DFT results

| compound | space group | theory | unit-cell volume [Å³] | number of atoms in the cell | volume per atom [Å³] |
|---|---|---|---|---|---|
| Cr2O3(PO4) | P1, No. 1 | r2SCAN+U | 136.4 | 10 | 13.64 |